{"compound": "Li2PdO2", "space_group": "Immm", "system": "calculated at 600 K", "method": "r2SCAN", "phonon thermal conductivity [W/m-K]": 9.3, "lattice thermal conductivity κl in the absence of isotopic disorder [W/m-K]": 9.5, "κ_lat (grain size 100 nm) [W/m-K]": 6.8, "lattice heat diffusivity [mm²/s]": 2.5, "volumetric heat capacity at constant volume [MJ/(m³ K)]": 3.72, "heat-capacity-weighted mean anharmonic linewidth relative to frequency (%)": 4.8}